DFT results

the study of a molecule's splitting in DFT (r2SCAN, on a path from the gas that only a learned potential relaxed) run on BaPt in P6_3/mmc, (10-10) face (remark: on (10−10)) finished: kinetic barrier to dissociative adsorption of H2S gas with the r2SCAN meta-GGA = 0.00 eV